DFT results

With r²SCAN, we obtain for Ag₆AuS₄ (Cm) a unit-cell volume of 448.1 Å³ and a number of atoms in the cell of 22. With PBE+D3, we obtain for Fe₂MnGa (Fm-3m) a unit-cell volume of 179.5 Å³ and a number of atoms in the cell of 16. With r²SCAN+D4, we obtain for wurtzite AlN (P63mc) a unit-cell volume (4 atoms) of 41.28 Å³ and a volume per atom of 10.32 Å³. With PET-OMat-S (machine-learned potential), we obtain for HfZrCN (R3m) a unit-cell volume (hexagonal axes) of 297.6 Å³, a number of formula units Z of 6 and a volume per atom of 12.40 Å³. With vdW-DF-cx, we obtain for orthorhombic CsPbBr₃ a unit-cell volume (Z = 4) of 785.2 Å³. Calculations on LiIrPtAl (F-43m) with r²SCAN yield a unit-cell volume of 205.9 Å³ and a number of atoms in the cell of 16. With vdW-DF-C09, we obtain for GeTi₂O₆ (C222) a unit-cell volume of 335.1 Å³ and a number of atoms in the cell of 18. Calculations on Cs₂NbBr₂I₄ (C2/m) with r²SCAN yield a unit-cell volume (18 atoms) of 751.4 Å³. Calculations on AlRh₂ (I4/mmm) with r²SCAN yield a unit-cell volume of 81.27 Å³, a number of formula units Z of 2 and a volume per atom of 13.55 Å³. Calculations on Sc₂Zr₂Se₅S (Pm) with r²SCAN yield a unit-cell volume of 239.6 Å³ and a number of formula units Z of 1. Calculations on Li6O2(O2) (P3112) with r²SCAN yield a unit-cell volume of 270.9 Å³ and a number of formula units Z of 3. Calculations on Ge5Si10C (P3m1) with GFN1-xTB (tight binding) yield a unit-cell volume (16 atoms) of 343.0 Å³. With r²SCAN+rVV10, we obtain for TaPt₄S₆Se₄ (P3m1) a unit-cell volume of 304.1 Å³ and a number of formula units Z of 1. With SevenNet-l3i5 (machine-learned potential), we obtain for In₄Br₃Cl (Cm) a unit-cell volume of 542.8 Å³, a number of atoms in the cell of 16 and a volume per atom of 33.92 Å³. With PW91, we obtain for L12 LuAl₃ (Pm-3m) a unit-cell volume (Z = 1) of 73.41 Å³ and a volume per atom of 18.35 Å³. With SG4, we obtain for CaZnSb₂ (I4/mmm) a unit-cell volume (16 atoms) of 389.5 Å³ and a volume per atom of 24.35 Å³. With PBEsol, we obtain for Nb₃Co₃N (Fd-3m) a unit-cell volume (Z = 16) of 1376 Å³. Calculations on Cd₂HgSSe₂ (I-4m2) with r²SCAN yield a unit-cell volume of 335.6 Å³ and a number of formula units Z of 2. With PET-OMat-S (machine-learned potential), we obtain for Cd₂Sc₂InGaO₈ (C2/m) a unit-cell volume of 373.4 Å³ and a number of formula units Z of 2. With r²SCAN+U, we obtain for Bi₃Ga₃Cr₂O₁₂ (Ia-3d) a unit-cell volume of 1973 Å³, a number of atoms in the cell of 160 and a volume per atom of 12.33 Å³. With r²SCAN, we obtain for Hf4VC5 (I4/mmm) a unit-cell volume (20 atoms) of 236.9 Å³. Calculations on LiSrHg₂F₈ (P-1) with r²SCAN yield a unit-cell volume of 171.5 Å³ and a number of formula units Z of 1. Calculations on Pd₂NiSi₆ (I4/mmm) with r²SCAN yield a unit-cell volume (Z = 2) of 269.4 Å³. Calculations on Y3Sn7 (Cmmm) with PET-OMAD-S (machine-learned potential) yield a unit-cell volume (Z = 2) of 501.8 Å³ and a volume per atom of 25.09 Å³.